Calculations on Cs2SeI4 [I4/mmm] with PBEsol yield a unit-cell volume (14 atoms) of 694.0 Å³ and a volume per atom of 49.57 Å³.
Calculations on SrAsH [R3m] with r2SCAN yield a unit-cell volume (hexagonal axes) of 201.7 Å³ and a number of formula units Z of 3.
Calculations on RbHI2 [I4/mcm] with vdW-DF-cx yield a unit cell volume of 587.2 Å³, a number of formula units Z of 4 and a volume per atom of 36.70 Å³.
Calculations on Zr2NiP2 [P6_3/mmc] with PBE yield a unit cell volume (Z = 2) of 161.2 Å³.
With PET-OMAD-S (machine-learned potential), we obtain for AgCuAl2Te4 [I-4] a volume of the unit cell (16 atoms) of 455.4 Å³ and a volume per atom of 28.46 Å³.
Calculations on CsRb3Tl2Br6 [C2/m] with r2SCAN+rVV10 yield a unit-cell volume of 955.9 Å³ and a number of formula units Z of 2.
With PW91, we obtain for TaSiC2 [P63mc] a cell volume V of 99.81 Å³ and a number of formula units Z of 2.
With MACE-MPA-0 (machine-learned potential), we obtain for Sr2HfNbO6 [P4/mmm] a cell volume V of 139.3 Å³ and a number of atoms in the cell of 10.
Calculations on Cr2Ga [I4/mmm] with MACE-MPA-0 (machine-learned potential) yield a unit-cell volume (Z = 2) of 78.46 Å³.
Calculations on ScAl3O6 [Pm] with SevenNet-l3i5 (machine-learned potential) yield a unit cell volume (10 atoms) of 150.2 Å³.
With r2SCAN, we obtain for Hf4Ti2C [P-3m1] a unit cell volume of 128.2 Å³ and a number of formula units Z of 1.
Calculations on TiVGe4 [F222] with SevenNet-l3i5 (machine-learned potential) yield a cell volume V of 372.5 Å³ and a number of formula units Z of 4.